Calculated properties

| Crystal | Space group | Functional | Volume-normalized absorption cross section of a small nanosphere in water (400–700 nm) [μm²/μm³] | Volume-normalized absorption cross section of a small nanosphere in water (700–1350 nm) [μm²/μm³] |
|---|---|---|---|---|
| Fe₄NbTa | F4̄3m | DFT (r2SCAN) | 11 | 4.0 |
| Pt₃Ca₂Ge₅ | Ibam | DFT (r2SCAN) | 18 | 5.5 |
| ScZrPdZn | P4mm | DFT (r2SCAN) | 21 | 5.4 |
| Y2RhAu | P4/mmm | DFT (r2SCAN) | 28 | 7.4 |
| GaRhFeTa | F4̄3m | DFT (r2SCAN) | 8.4 | 4.4 |
| Zn₅PdCa₆ | Cmmm | DFT (r2SCAN) | 36 | 4.9 |
| Ba2Mg6Sn3 | P-62m | DFT (r2SCAN) | 12 | 3.9 |
| In₃RuNb₁₂ | Pmmm | DFT (r2SCAN) | 12 | 3.4 |
| AlCu₇Y₂ | P4̄m2 | DFT (r2SCAN) | 28 | 3.0 |
| PtNi₃La₂Si₄ | P4̄m2 | DFT (r2SCAN) | 18 | 7.6 |
| GaMgSr | C2/m | DFT (r2SCAN) | 19 | 5.5 |
| SnLa₂CaN | P4/mmm | r2SCAN+rVV10 | 13 | 8.7 |
| La₆NSe₃S₂ | C2/m | r2SCAN+rVV10 | 23 | 18 |
| ZnPt₃Ba₂ | Pmm2 | DFT (r2SCAN) | 13 | 5.7 |
| W₂TiScC₃ | Cm | DFT (r2SCAN) | 13 | 5.4 |
| Y₆C₂Te₃S | C2/m | DFT (r2SCAN) | 11 | 9.1 |
| FePd4Au3 | P4/mmm | DFT (r2SCAN) | 18 | 4.2 |
| CaY2ZrN4 | P2/m | DFT (r2SCAN) | 10 | 3.4 |
| Bi₄In₁₅Sb | P4/mmm | r2SCAN+rVV10 | 7.3 | 1.5 |
| Rh₃NbTi₄ | P4/mmm | DFT (r2SCAN) | 12 | 4.5 |
| Sn₃Pt₁₂Hf | P4/mmm | DFT (r2SCAN) | 8.9 | 2.3 |
| AgSc₂S | Cmcm | DFT (r2SCAN) | 29 | 6.9 |
| CuIrRhTa | F4̄3m | DFT (r2SCAN) | 9.6 | 3.8 |
| Ag5Sb | Amm2 | DFT (r2SCAN) | 19 | 3.3 |